Simulation summary

r2SCAN gives Al₃Pd₂La (P6/mmm) a root mean square Fermi speed of 0.71 ×10⁶ m/s, a coupling weighted logarithmic mean phonon energy of 16 meV, a coupling weighted root mean square phonon energy of 20 meV, a lambda times mean square phonon energy of 170 meV², a phonon energy below which half of lambda lies of 14 meV and a highest phonon energy of 50 meV.

r2SCAN gives Nb₅Si₃ (I4/mcm) a root mean square Fermi speed of 0.49 ×10⁶ m/s, a states of both spins at Fermi level of 0.36 per eV per atom, an electron phonon coupling lambda of 0.31, a transport electron phonon coupling of 0.31, a phonon energy below which half of the transport coupling lies of 22 meV and a phonon energy below which half of the resistivity at 77 K lies of 21 meV.